Calculated properties

orthorhombic Cu3IrSr in Cmcm / r²SCAN / ρλ along the worst axis: 26.3 ×10⁻¹⁶ Ω m²
a-(In2O3)0.471(SnO2)0.529 / r2SCAN+rVV10 (remark: a learned potential made the glass) / glass-limit thermal conductivity at 300 K from Cahill's formula: 0.92 W m⁻¹ K⁻¹ / Cahill-Pohl lower limit to the thermal conductivity at high T: 1.0 W m⁻¹ K⁻¹ / longitudinal speed of sound: 5.13 km/s / transverse sound velocity: 2.58 km/s
monoclinic C10H2Ag4O8 in P2_1/c / r2SCAN+rVV10 / splitting of the top two valence bands: 0.09 eV
amorphous Al38La32Hf30 oxide / r2SCAN+rVV10 (remark: a learned potential made the glass) / mean Born charge of Al: 2.80 e / mean Born charge of Hf: 4.65 e / mean Born charge of La: 4.11 e / mean Born charge of O: -2.28 e
monoclinic MoRb3F7 in Cm / HSE / calculated smallest direct band-gap energy E_g,dir: 4.32 eV
orthorhombic InScS3 in Cmc2_1 / DD-r2SCANH / calculated minimum vertical band gap: 3.156 eV
monoclinic PdAg5Te6 in C2/m / r2SCAN+rVV10 / VLT (10 nm film): 54 % / width of the hyperbolic region: 0.00 eV / ⟨ε_2^inter⟩ (800–2500 nm): 47
Li3Zn2SbO6 in C2/m / r²SCAN / ΔH_f: -1.9 eV atom⁻¹
monoclinic FeBiCaO5 in P2_1/c / HSE / calculated band-gap energy: 2.2 eV
TiSe2(0001) [P-3m1] grown on ZnS(110) [F-43m] / r2SCAN+rVV10 / shortest film–substrate distance: 3.45 Å / interfacial dipole: 0.03 eV
cubic Sc7Sb in Fm-3m / r²SCAN / EFG tensor eigenvalue V_zz for Sb: 0.00 ×10²¹ V/m²
hexagonal Ni3Mg2O8 in P6_3mc / r²SCAN / r2SCAN band gap before spin-orbit correction: 0.63 eV
tetragonal Mo3W2Ta in I4/mmm / r2SCAN+SOC / near-Fermi-level density of states (DOS, window half-width ≈ 0.4 eV): 0.425 states/eV per atom
orthorhombic Ga2MgSr in Pnma / r²SCAN / ΔH_f: -0.4 eV atom⁻¹
NiPtPd4Tl2 in Cmmm / r²SCAN / near-Fermi-level density of states (DOS, window half-width ≈ 0.4 eV): 0.692 states/eV per atom / spin polarization ratio near the Fermi energy: -41.96 % / maximum spin magnetic moment on a single atom: 0.892 μ_B / mixing enthalpy with respect to P4/mmm PtPd2Tl and P4/mmm NiPd2Tl: -5.12 meV atom⁻¹
tetragonal Ca2GeSiN4 in I-4, hole transport / HSE06 + spin-orbit coupling / Seebeck coefficient S at T = 600 K and doping concentration 1e+18 cm⁻³: 794 μV K⁻¹ / Seebeck coefficient S at T = 600 K and doping concentration 1e+19 cm⁻³: 596 μV K⁻¹ / Seebeck coefficient S at T = 600 K and doping concentration 1e+20 cm⁻³: 399 μV K⁻¹ / Seebeck coefficient S at T = 600 K and doping concentration 1e+21 cm⁻³: 214 μV K⁻¹
ScSbSe3 in R3m, electrons / HSE06 + spin-orbit coupling / Seebeck coefficient S at T = 300 K and doping concentration 1e+18 cm⁻³: -415 μV K⁻¹ / Seebeck coefficient S at T = 300 K and doping concentration 1e+19 cm⁻³: -221 μV K⁻¹ / Seebeck coefficient S at T = 300 K and doping concentration 1e+20 cm⁻³: -81 μV K⁻¹ / Seebeck coefficient S at T = 300 K and doping concentration 1e+21 cm⁻³: -52 μV K⁻¹
monoclinic VNa2OF4 in C2/c / r2SCAN+U / phonon cutoff frequency: 1046 1/cm / highest longitudinal-optic mode frequency at the Brillouin zone centre: 1045 1/cm / average phonon frequency: 291 1/cm / Θ_D from the first moment of the phonon DOS: 559 K / largest frequency gap in the phonon band structure: 391 1/cm / ZPVE: 54.1 meV atom⁻¹
AlGaAs2(001) [P-4m2] [zincblende (100)]/Sr2Si(001) [Pnma] interface / r2SCAN+rVV10 with HSE06 band edges / valence band step from the substrate to the film: -0.51 eV / conduction band step from the substrate to the film: 0.45 eV
tetragonal thallium monoselenide in I4/mcm / r2SCAN + spin-orbit coupling (remark: The undoped crystal's own electrons and holes change the coefficient by 10 μV/K or more up to 10¹⁸ per cm³ at 300 K, up to 10¹⁹ at 600 K and up to 10²⁰ at 900 K, and the second set's often at heavier doping and lower temperature too. Those values, of which some even have their sign reversed, hang on the gap, and on giving electrons and holes the same relaxation time. r2SCAN usually makes a gap too narrow. HSE06 gives these bands a gap of 0.44 eV) / intrinsic σ/τ along the a axis at 300 K: 0.14 ×10¹⁸ per Ω m s / intrinsic σ/τ along the a axis at 600 K: 1.3 ×10¹⁸ per Ω m s / intrinsic σ/τ along the a axis at 900 K: 3.3 ×10¹⁸ per Ω m s / c-axis electrical conductivity per relaxation time σ/τ of the undoped material at 300 K: 0.14 ×10¹⁸ per Ω m s / c-axis electrical conductivity per relaxation time σ/τ of the undoped material at 600 K: 1.3 ×10¹⁸ per Ω m s / c-axis electrical conductivity per relaxation time σ/τ of the undoped material at 900 K: 3.5 ×10¹⁸ per Ω m s
kesterite-type ZnCu2GeTe4, (101) surface plane, terminated by half a plane of Cu over Te and Zn / r2SCAN+rVV10 / E_vac − E_F: 4.0 eV
WMoO6, sheet, -1% biaxial strain in its plane / GGA-PBEsol (remark: doubtful) / ionisation energy: 8.8 eV
trigonal IrLiCsF6 in P312 / r2SCAN shifted to the HSE06 gap / calculated E_onset − E_g: 0.05 eV / E_onset (direct absorption, α = 10/μm): 6.00 eV / direct optical absorption coefficient α at λ = 589 nm: 0.00 per μm / theoretical maximum power conversion efficiency of a 0.5 μm thick solar cell from direct absorption: 4.5 %
monoclinic AlSeCl in C2/m / r2SCAN+rVV10 / d_NN(Al–Cl): 2.10 Å / d_NN(Al–Se): 2.42 Å